r2SCAN run on magnesium hexafluorostannate(112̄0) surface [R3̄], outermost layer half a plane of F, subsurface half a plane of F and F finished: outward relaxation of surface F atoms relative to the slab center = 0.16 Å
r2SCAN run on Ga₂ScN₃ [Cmc2₁] finished: lowest zone-center optical phonon frequency (negative if imaginary) = 99.95 1/cm, average κ_L at room temperature = 56.34 W m-1 K-1, isotropic average of the lattice thermal conductivity tensor at room temperature in the absence of isotopic disorder = 59.23 W m-1 K-1
HSE06+SOC run on AgCuGa2Te2Se2 [C2], electrons finished: 900 K Seebeck coefficient when doped to 1e+18 carriers per cubic centimeter = -376 μV K⁻¹, 900 K Seebeck coefficient when doped to 1e+19 carriers per cubic centimeter = -196 μV K⁻¹, 900 K Seebeck coefficient when doped to 1e+20 carriers per cubic centimeter = -103 μV K⁻¹
r2SCAN+rVV10 run on CaTl₂NaCl₅ [Cmc2₁] finished: absolute value of eQV_zz/h at the calcium nucleus = 1.27 MHz, highest nuclear quadrupole resonance frequency of calcium = 0.270 MHz
r2SCAN run on Ga₂PdLa [Cmmm] finished: imaginary part of the interband dielectric function at 0.5 eV = 36, imaginary part of the interband dielectric function at 0.75 eV = 35, imaginary part of the interband dielectric function at 1 eV = 33, imaginary part of the interband dielectric function at 1.25 eV = 24, imaginary part of the interband dielectric function at 1.5 eV = 21, imaginary part of the interband dielectric function at 2 eV = 14
r2SCAN run on Pd₈Ge₂P [C2/m] finished: plasma energy = 4.39 eV, Fermi velocity v_F (rms) = 5.93 ×10⁵ m/s, product of electrical resistivity ρ and carrier mean free path λ = 16.0 ×10⁻¹⁶ Ω m², smallest principal plasma frequency = 3.38 eV, ħω_p (max) = 5.32 eV, resistivity–mean free path product along the best axis = 11.9 ×10⁻¹⁶ Ω m²
r2SCAN run on SiGe(110) contacted by LaSn₃ finished: interface energy per unit area = 0.52 J m⁻²
r2SCAN run on ZnNi₃CaC [P6/mmm] finished: incompressibility = 137 GPa